DFT results

Compound & Space group & Functional & Remark & Net moment [μB/formula unit] \\
\hline
ScTiCo2 & Cmmm & optB88-vdW & another spin order may be lower & 1.01 \\